Calculated properties

| formula | space group | method | volume per atom [Å³/atom] |
|---|---|---|---|
| hexagonal NH₄MnBr₃ | No. 173 | r2SCAN+U+rVV10 | 17.2 |